Computed values

At the DFT (r2SCAN) level, hexagonal La3RhPt2In3 [#189] shows a shear modulus G of 29.5 GPa, a Young's modulus E of 80.0 GPa, a Poisson's ratio ν of 0.35, a crystallographic density D_x of 9.71 g/cm³, a hydrostatic bulk modulus of 91.1 GPa and a universal anisotropy index A^U of 0.72.